WC run on manganese iron magnesium nitride MnFe2MgN in #123, +1% biaxial strain in the (001) plane finished: density of states within about 0.2 eV of the Fermi level = 0.801 states/eV per atom, spin polarisation near the Fermi level = -31.84 %, largest spin moment on one atom = 1.457 μB
r2SCAN with HSE06's shift run on melt-quenched amorphous Hf0.49Si0.39Zr0.12Ox (remark: a learned potential made the glass) finished: calculated Tauc gap = 5.712 eV, refractive index at 633 nm = 1.835
r2SCAN with HSE06 band edges run on GaZn2O2N in #36, antisite N on the O sublattice, in equilibrium with the phases into which the crystal would decompose finished: formation energy with Fermi level at valence band top (charge +1) = 2.16 eV, formation energy with Fermi level at valence band top (charge 0) = 2.06 eV, formation energy with Fermi level at valence band top (charge -1) = 3.40 eV
r2SCAN run on Mn3Fe intermetallic in #47 finished: wavelength (dip in reflectance) = 470 nm, reflectance (dip in reflectance) = 51 %
PBEsol run on Ni6Co8AlRu in I4/mmm finished: net moment = 0.92 μB/atom
r2SCAN+U run on VKOF3 in #62 finished: calculated band gap = 2.54 eV
r2SCANh run on magnesium mercury selenide MgHgSe2 in #122 finished: calculated smallest direct gap = 1.738 eV
HISS+SOC run on Ba2CaAl intermetallic in #123 finished: calculated band gap = 0.00 eV